First-principles data

* C10H8I4N2Pd (P21/c): r²SCAN+rVV10 electrons per atom (filled shells, N 2p) 3.5, band centre from the valence band top (filled shells, N 2p) -5.94 eV, electrons per atom (filled shells, H 1s) 0.7, band centre from the valence band top (filled shells, H 1s) -6.65 eV, electrons per atom (filled shells, Pd 4d) 8.9, band centre from the valence band top (filled shells, Pd 4d) -1.86 eV
* zircon-type ZrSiO4, under biaxial strain of +1.5% in the (110) plane: SevenNet-l3i5 (machine-learned potential) energy relative to the unstrained cell 4.537 meV/atom, mean in-plane stress, positive in tension 4.269 GPa
* Al8C3N4 (R-3m): r²SCAN mean Bader basin volume (Al) 4.1 Å³, mean Bader basin volume (C) 19.7 Å³, mean Bader basin volume (N) 18.3 Å³
* SrPtSn2 (Immm): r²SCAN mean Bader charge (Sr) 1.38 e, mean Bader charge (Pt) -1.42 e, mean Bader charge (Sn) 0.02 e
* a-Si33.33O66.67, substitutional Cr impurity at the Si site: HSE (remark: this method failed its lab check; a learned potential made the glass; HSE06 spreads holes too much in silica) standard deviation over sites of the transition level above valence band (+1/0) 0.08 eV, standard deviation over sites of the transition level above valence band (0/-1) 0.20 eV, standard deviation over sites of the transition level above valence band (-1/-2) 0.22 eV
* TlPu2Cl6 (C2/m): r²SCAN+U energy above hull 57 meV/atom, density 4.82 g/cm³
* La6GaSi2 (Immm): r²SCAN shear modulus 22.6 GPa, Young's modulus 57.5 GPa, Poisson ratio 0.27, density 5.84 g/cm³, hydrostatic bulk modulus 42.1 GPa, universal anisotropy index 0.12
* wolframite-type ScNbO4 (P2/c): HSE lattice constant a 4.807 Å, lattice constant b 5.678 Å, lattice constant c 5.082 Å, β of the conventional cell 91.17 °
* CuFeAsO6 (C2/c), at 600 K: r²SCAN+U frequency below which heat is carried (50%) 90 cm-1, frequency below which heat is carried (90%) 275 cm-1
* TaNbRhIr (I-4m2): r²SCAN states at the Fermi level per eV per atom of its element (Ta 5d) 0.79, states at the Fermi level per eV per atom of its element (Nb 4d) 0.88, states at the Fermi level per eV per atom of its element (Rh 4d) 0.36, states at the Fermi level per eV per atom of its element (Ir 5d) 0.33
* BaGeS3 (P21/c): r²SCAN+rVV10 elastic constant (C46) -1.2 GPa
* zinc-blende cadmium(II) telluride (F-43m): r²SCAN+D4 formation energy -0.55 eV per atom; vs observed: formation enthalpy = -102 kJ/mol (293 K)
* PbMoSe3Te (Pm): r²SCAN density of states within about 0.2 eV of the Fermi level 0.595 states/eV per atom
* stannic sulfide (P-6m2): evGW@r²SCAN onset of strong absorption (10 per μm) 2.778 eV, reflectance at 589 nm 25.28 %, refractive index at 589 nm 3.020, refractive index at 193 nm 2.970, extinction coefficient at 193 nm 1.660; vs observed: SnS2 (P-3m1): refractive index = 2.85 (in the basal plane)
* VCr2B6 (P6/mmm): r²SCAN quadrupole coupling size (Cr) 0.874 MHz, highest NQR line (Cr) 0.437 MHz, field gradient Vzz (B) 0.49 ×10²¹ V/m², field gradient's asymmetry (B) 0.49, quadrupole coupling size (B) 0.477 MHz, highest NQR line (B) 0.248 MHz
* SrFe2In3 (Cmcm): r²SCAN electrons per atom (filled shells, Fe 3d) 6.7, band centre from the Fermi level (filled shells, Fe 3d) -2.61 eV, electrons per atom (filled shells, In 5s) 1.2, band centre from the Fermi level (filled shells, In 5s) -6.01 eV, electrons per atom (filled shells, In 5p) 2.6, band centre from the Fermi level (filled shells, In 5p) -2.79 eV